Simulation summary

Task: estimate the Boltzmann equation in PET-MAD (on a structure that the potential relaxed and DFT didn't) result for ScAlF₆ (P312) (temperature: 300).
Answer: free path beyond which half of the heat is carried at 300 K by the Boltzmann equation in a learned potential 33.6 nm

Task: estimate the Boltzmann equation in PET-OMAD (on a structure that the potential relaxed and DFT didn't) result for BaSrIn₄P₄ (P-3m1) (temperature: 300).
Answer: free path beyond which half of the heat is carried at 300 K by the Boltzmann equation in a learned potential 48.8 nm

Q: What does Boltzmann equation in PET-MAD (on a structure that the potential relaxed and DFT didn't) give for CsNa₂Ag₃P₂ (R-3m) (temperature: 300)?
A: The free path beyond which half of the heat is carried at 300 K by the Boltzmann equation in a learned potential is 4.7 nm.

Task: estimate the Boltzmann equation in PET-OMAD (on a structure that the potential relaxed and DFT didn't) result for bismuth niobate (BiNbO₄) (P2/c) (temperature: 300).
Answer: free path beyond which half of the heat is carried at 300 K by the Boltzmann equation in a learned potential 3.6 nm